Calculated properties

[G₀W₀@r2SCAN (with r2SCAN's spin-orbit coupling added)] SrZn(SeO3)2 (No. 14): computed least direct gap by G0W0 with spin-orbit coupling = 7.19 eV, computed excess of the least direct gap over the band gap by G0W0 with spin-orbit coupling = 0.02 eV
[G₀W₀@r2SCAN (with r2SCAN's spin-orbit coupling added)] Ga2GeSe4 (P21): computed least direct gap by G0W0 with spin-orbit coupling = 2.51 eV, computed excess of the least direct gap over the band gap by G0W0 with spin-orbit coupling = 0.38 eV
[G₀W₀@r2SCAN (with r2SCAN's spin-orbit coupling added)] Ag3PS4 (No. 31): computed least direct gap by G0W0 with spin-orbit coupling = 2.32 eV, computed excess of the least direct gap over the band gap by G0W0 with spin-orbit coupling = 0.00 eV
[G₀W₀@r2SCAN (with r2SCAN's spin-orbit coupling added)] La2ZnTi3O10 (lanthanum zinc titanium oxide) (No. 119): computed least direct gap by G0W0 with spin-orbit coupling = 4.27 eV, computed excess of the least direct gap over the band gap by G0W0 with spin-orbit coupling = 0.25 eV
[G₀W₀@r2SCAN (with r2SCAN's spin-orbit coupling added)] Mg2ZnTe3 (magnesium zinc telluride) (No. 9): computed least direct gap by G0W0 with spin-orbit coupling = 3.26 eV, computed excess of the least direct gap over the band gap by G0W0 with spin-orbit coupling = 0.00 eV